Computed values

Ta5N6(0001) grown on AlSb(111)A, lattice match 2 was studied in r2SCAN+rVV10 (remark: this method failed a lab check: work of separation), where its work of interfacial separation equals 1.78 J/m2.